pyrochlore Lu2Ti2O7, negative charge carriers (e⁻) / HSE06 + SOC / absolute Seebeck coefficient S(T = 600 K) at doping level N = 1e+18 cm⁻³: -654 μV/K / absolute Seebeck coefficient S(T = 600 K) at doping level N = 1e+19 cm⁻³: -457 μV/K / absolute Seebeck coefficient S(T = 600 K) at doping level N = 1e+20 cm⁻³: -272 μV/K / absolute Seebeck coefficient S(T = 600 K) at doping level N = 1e+21 cm⁻³: -137 μV/K
tin sulfide Sn3S (P6322) / GGA-PBEsol / mass density: 6.070 g cm⁻³ / average nearest-neighbor distance: 2.843 Å / lattice constant a: 7.087 Å / lattice constant c: 4.883 Å / average nearest-neighbor distance at the 2-coordinate Sn site: 2.843 Å
intermetallic Ir2Rh (Immm), (001) facet, 16.2 Å thin film / HISS (remark: doubtful: it includes the strain energy of another functional's geometry) / surface energy: 3.77 J/m2
Al7Sb5As2 (R3m) / HSE / calculated bandgap: 1.15 eV
ZrSn2S4Se2 (Cm), +2.4% [010] uniaxial strain / CAM-B3LYP / calculated bandgap: 3.96 eV
EuC10 (Im-3) / r²SCAN / fraction of incident sunlight absorbed by an opaque specimen: 56 % / T_vis of a 10 nm film: 36 % / avg. Im ε_inter for λ from 800 to 2500 nm: 11
thallium zirconium tungsten oxide Tl2ZrW3O12 (C2) / r²SCAN / hole band mass in a direction inclined at 2° to [100]: 1.6 mₑ / m*h,b: 4.8 mₑ / hole effective mass at 2° from the c* axis: 22 mₑ
Cu2HgSiTe2Se2 (C2) / r2SCAN+rVV10 / magnetic moment: 0.00 μ_B/atom
intermetallic LaGaAl2 (Cmcm) / r²SCAN / atomic volume: 22.1 Å3/atom
a-Se63As15Ge12Te10 / r2SCAN+rVV10 (remark: a learned potential made the glass; this method failed its lab check; its conductivities tend to be low) / κAF at 100 K: 0.123 W/m-K / κAF at 150 K: 0.129 W/m-K / κAF at 200 K: 0.132 W/m-K / κAF at 250 K: 0.133 W/m-K / κAF at 400 K: 0.135 W/m-K / κAF at 500 K: 0.135 W/m-K
intermetallic TiRu3 (P63/mmc) / HSE (remark: without LO-TO splitting) / top zone-centre optical mode: 244 cm^-1
ordered CdSe0.5Te0.5 (Amm2) / rev-vdW-DF2 (remark: doubtful: two programs disagree under rev-vdW-DF2) / atomic volume: 27.7 Å3/atom
lanthanum iron silver nitride La2FeAgN (P4/mmm) / r²SCAN / avg. Bader charge (La): 1.41 e / avg. Bader charge (Fe): 0.10 e / avg. Bader charge (Ag): -1.25 e / avg. Bader charge (N): -1.66 e
intermetallic Sc4RhPd3 (P4/mmm) / r²SCAN / resistivity temperature coefficient α at 300 K: 0.35 % per K / volume resistivity at 77 K: 2.3 μΩ cm / 8 nm wire resistivity at 300 K along the best of three axes: 16 μΩ cm / current-weighted electron mean free path at 300 K: 8.8 nm / Drude lifetime τD at T = 300 K: 12 fs / electronic thermal conductivity LσT at 300 K (Wiedemann–Franz): 64 W/m-K
HgGeSe (Pmn21) / r2SCAN+rVV10 and r2SCAN / dominant Raman mode frequency: 158 cm^-1 / integrated intensity of the strongest Raman line as a percentage of the total: 33 / scattering efficiency of the strongest Raman line: 24000 ×10⁻⁹ per cm per sr / sum of the scattering efficiencies of all Raman lines: 71000 ×10⁻⁹ per cm per sr / average electronic dielectric constant: 13.61
Sc8C3S4F (R-3m) / r²SCAN (remark: metallic, and in good metals electrons carry most of the heat) / bulk-to-shear modulus ratio: 1.36 / compressional wave velocity: 8.01 km s⁻¹ / speed of sound (transverse waves): 4.88 km s⁻¹ / average sound velocity: 5.39 km s⁻¹ / Debye temperature TD: 648 K / κL,min: 1.6 W/m-K
Y2MoO3(SeO3)3 (P-1), V_Y, 2i Wyckoff site with reduced coordinates (0.27, 0.36, 0.49) / HSE / E(-/3-) - E_VBM: 1.97 eV / E_CBM - E(-/3-): 2.21 eV
palladium gold oxide Pd2AuO4 (I41/a) / r²SCAN / mean Pd Bader volume: 13.3 Å³ / mean Au Bader volume: 16.1 Å³ / mean O Bader volume: 10.5 Å³
YThPaAs4 (I212121) / HSE / calculated bandgap: 0.13 eV
KCr2F12 (P-1) / r2SCAN+U+rVV10 / relative change in magnetic moment per unit volumetric strain, (dM/M)/(dV/V): -0.18 / bulk modulus B: 20.7 GPa
cesium rhenium oxide Cs4Re2O9 (P4/n) / r2SCAN0 / magnetic moment: 0.00 μ_B/atom
Fe4O3F5 (Cmcm), at 600 K / r2SCAN+U / κph: 3.6 W/m-K / κ_lat without phonon-isotope scattering: 3.6 W/m-K / lattice contribution to the thermal conductivity with 100 nm grains: 3.3 W/m-K / phonon thermal diffusivity: 1.0 mm²/s / isochoric heat capacity per unit volume: 3.48 MJ/(m³ K) / heat-capacity-weighted anharmonic linewidth (% of frequency): 5.5
Ti4W2Si3C3 (C2/c) / r²SCAN / electric field gradient Vzz at W: -5.66 ×10²¹ V/m² / EFG asymmetry (W): 0.33
cubic ZnS(110)/Ba2TiO4(10-1) / r2SCAN+rVV10 with HSE06 band edges / barrier height for holes going from ZnS to Ba2TiO4: 0.84 eV / barrier height for electrons going from Ba2TiO4 to ZnS: -1.52 eV
junction between Si and Si0.6875Ge0.3125, coherently strained to (001)-oriented Si0.25Ge0.75 / HSE06 + SOC / barrier height for electrons going from Si to Si0.6875Ge0.3125: 0.251 eV / barrier height for holes going from Si to Si0.6875Ge0.3125: -0.148 eV / calculated energy gap of Si: 0.627 eV / calculated energy gap of Si0.6875Ge0.3125: 0.730 eV
Ca4Ag2BiSbS8 (C2/m) / PET-OMAD-S (machine-learned potential) / atomic volume: 21.8 Å3/atom
TlSrTeBr (R3m) / r2SCAN+rVV10 / energy separation between the two highest valence bands: 0.36 eV
intermetallic Zr4TiNi (P4/mcc) / r²SCAN / number of electrons in occupied 4d states per Zr atom: 3.1 / band center ε_4d − EF of occupied Zr states: -1.44 eV / number of electrons in occupied 3d states per Ti atom: 3.0 / band center ε_3d − EF of occupied Ti states: -1.06 eV / number of electrons in occupied 3d states per Ni atom: 8.8 / band center ε_3d − EF of occupied Ni states: -2.58 eV
strontium manganese titanium oxide Sr2MnTiO6 (P4/mmm) / r2SCAN + SOC / magnetocrystalline energy: 0.019 meV per magnetic atom
intermetallic LiPdIn2 (Fm-3m) / r²SCAN / average self-force constant of Li: 40 N/m / average self-force constant of Pd: 67 N/m / average self-force constant of In: 90 N/m
Lu3Ni6Si2 (Im-3m) / PBEsol+DMFT at 600 K with a fixed double counting, paramagnetic / energy gap from paramagnetic DMFT: 0.0 eV / m*/m_band (DMFT): 1.20 / electronic specific heat coefficient γ per formula unit from dynamical mean-field theory: 12.0 mJ/(mol K²) / maximum DMFT instantaneous local moment √⟨m_z²⟩: 1.01 μB / maximum persistent local moment μ_loc (one Cartesian component, paramagnetic DMFT): 0.06 μB
Y3VO6 (Cmc21) / r2SCAN+U / centroid of the Y-projected phonon DOS: 191 cm^-1 / centroid of the V-projected phonon DOS: 276 cm^-1 / centroid of the O-projected phonon DOS: 404 cm^-1